Calculated properties

r2SCAN predicts that Fe2Co [P4/mmm] has an atomic volume of 11 Å^3/atom.
r2SCAN+U predicts that kieserite-type NiSeO₄·H₂O has an E(VB) − E(VB−1) in the spin channel of the valence-band maximum of 0.14 eV.
r2SCAN shifted to the HSE06 gap gives triclinic SrRuF₆ [P1̄] a n∞ of 1.67, an ε_inf of 2.78, a n(589 nm) of 1.70, a long-wavelength birefringence of 0.074, a Δn at 589 nm of 0.078 and a direct-transition absorption onset at α = 1 × 10⁴ cm⁻¹ of 2.58 eV.
LDA (VWN) gives tetragonal NbRh₂Zn [P4/mmm] (fixed MoRh₂Zn cell) a N(E) within ~0.2 eV of EF of 0.705 states/eV per atom and an average band velocity magnitude at EF of 5.581 10⁵ m/s.
r2SCAN+rVV10 with HSE06 band edges gives Pnma NdRhO₃(001)/P2₁/c Ba₂Bi₂O₅(100) (remark: 4f levels left out) a VBO (NdRhO₃ relative to Ba₂Bi₂O₅) of 0.0736 eV and a CBO (NdRhO₃ relative to Ba₂Bi₂O₅) of -0.393 eV.
r2SCAN gives tetragonal Ti₂PdPtCu₂Al₂ [P4̄m2] a reflectance at 450 nm of 40 %, a reflectance at 550 nm of 43 %, a reflectance at 633 nm of 51 % and a reflectance at 650 nm of 51 %.
r2SCAN+rVV10 gives orthorhombic Rb₂Np₂S₅ [Cmce] a degree of transport spin polarisation of 100 %.
r2SCAN predicts that hexagonal Hf₆NiSb₂ [P6̄2m] has an atomic volume of 20 Å^3/atom.
r2SCAN+rVV10 gives tetragonal LiAgGa₂Te₄ [I4̄] (300 K) a cubic-to-harmonic force ratio in percent at classical thermal displacements of 22, a percent 4-phonon contribution to τ⁻¹ of heat-carrying phonons of 26 and a percentage contribution of tunneling to thermal conductivity of 2.
r2SCAN gives tetragonal CoSn₃ [I4₁/acd] a Vzz at the Co nucleus of -0.24 ×10²¹ V/m², a quadrupole asymmetry parameter for cobalt of 0.09, a magnitude of CQ(Co) of 2.43 MHz and a maximum cobalt nuclear quadrupole resonance (NQR) frequency of 0.521 MHz.
r2SCAN+rVV10 predicts that Pnma TiSi(210) on a P4₂/nmc HgI₂(001) substrate (remark: this method failed a lab check: work of separation) has a work of separation of 0.68 J/m^2.
r2SCAN gives rhombohedral K₃PdIn₃O₈ [R3̄m] a basal-plane hole effective mass of 1.4 mₑ and a m*h,∥c of 7.4 mₑ.